{"formula": "C13H20O3", "sg": "P-1", "xc": "r²SCAN+rVV10", "energy separation between the two highest valence bands [eV]": 0.02}
{"formula": "cubic Zn4OS3", "sg": "P-43m, cubic", "xc": "r²SCAN", "energy separation between the two highest valence bands [eV]": 0.00}
{"formula": "InSnAsSe", "sg": "P3m1", "xc": "r²SCAN+rVV10", "energy separation between the two highest valence bands [eV]": 0.91}
{"formula": "SrSn2Te3", "sg": "Immm", "xc": "r²SCAN+rVV10", "energy separation between the two highest valence bands [eV]": 1.19}